DFT results

Formula; Symmetry; Case; Method; Result
YNb2Ga4; I4/mmm; -; r2SCAN meta-GGA; "ε_2 at 3 eV excluding the intraband (Drude) term 19; ε_2 at 5 eV excluding the intraband (Drude) term 12"
InGa5As3Sb3; P3m1, #156; (0001) biaxial strain, ε = +2.4%; DFT (PBEsol); min. optical phonon freq. at Γ (imag. as negative) 30.07 1/cm